Calculated properties

compound; space group; functional; result
HfTiP2; P-3m1; DFT-r2SCAN; "unscreened Drude plasma energy 3.01 eV; smallest principal value of unscreened ħω_p 2.16 eV; lowest plasmon frequency 19.65 eV; negative of the ratio of the real to the imaginary part of the permittivity at 633 nm 0.16; fraction of incident sunlight absorbed by an opaque specimen 45 %; T_vis of a 10 nm film 30 %"
Ti4PtC2; Cmcm; DFT-r2SCAN; "unscreened Drude plasma energy 3.53 eV; smallest principal value of unscreened ħω_p 1.93 eV; lowest plasmon frequency 13.13 eV; fraction of incident sunlight absorbed by an opaque specimen 44 %; T_vis of a 10 nm film 29 %; spectral width of the hyperbolic regime 0.00 eV"
Ca2AgZn6; Fm-3m; DFT-r2SCAN; "unscreened Drude plasma energy 5.05 eV; lowest plasmon frequency 11.08 eV; negative of the ratio of the real to the imaginary part of the permittivity at 633 nm 2.1; fraction of incident sunlight absorbed by an opaque specimen 19 %; T_vis of a 10 nm film 35 %; interband ε2 averaged over 800–2500 nm 64"
LaIrGe; P63/mmc; DFT-r2SCAN; "unscreened Drude plasma energy 4.06 eV; smallest principal value of unscreened ħω_p 3.38 eV; lowest plasmon frequency 13.97 eV; negative of the ratio of the real to the imaginary part of the permittivity at 633 nm 0.04; fraction of incident sunlight absorbed by an opaque specimen 43 %; T_vis of a 10 nm film 33 %"